Simulation summary

Compound; Symmetry; Theory; Result
monoclinic AmZr2F12; C2/m; r2SCAN meta-GGA; "average QTAIM charge of Am 2.82 e; average QTAIM charge of Zr 2.93 e; average QTAIM charge of F -0.72 e"
tetragonal ordered Hf0.5Zr0.5Al3; I4mm; r2SCAN meta-GGA; "average QTAIM charge of Hf 0.71 e; average QTAIM charge of Zr 0.82 e; average QTAIM charge of Al -0.26 e"
orthorhombic GaSI; Pca21; r2SCAN+rVV10; "average QTAIM charge of Ga 1.23 e; average QTAIM charge of S -0.89 e; average QTAIM charge of I -0.34 e"
monoclinic Sc2CuSi; P21/m; r2SCAN meta-GGA; "average QTAIM charge of Sc 1.50 e; average QTAIM charge of Cu -1.29 e; average QTAIM charge of Si -1.72 e"
hexagonal La2Ag6Al3; P-62m; r2SCAN meta-GGA; "average QTAIM charge of La 1.47 e; average QTAIM charge of Ag -0.89 e; average QTAIM charge of Al 0.81 e"
RhPd3Sb2; C2/m; r2SCAN meta-GGA; "average QTAIM charge of Rh -0.30 e; average QTAIM charge of Pd -0.25 e; average QTAIM charge of Sb 0.53 e"
K2ZnS2; Ibam; r2SCAN+rVV10; "average QTAIM charge of K 0.81 e; average QTAIM charge of Zn 0.88 e; average QTAIM charge of S -1.24 e"
hexagonal SrFe3Ge2; P63/mmc; r2SCAN meta-GGA; "average QTAIM charge of Sr 1.35 e; average QTAIM charge of Fe 0.06 e; average QTAIM charge of Ge -0.77 e"